formula; symmetry; functional; result
tetragonal Mg3ZnO4; I4/mmm, no. 139; GGA-PBEsol; conventional cell volume (16 atoms) 151.1 Å³
rhombohedral SnSi6C7; R3m, no. 160; GGA-PBEsol; conventional cell volume (hexagonal axes, Z = 3) 466.1 Å³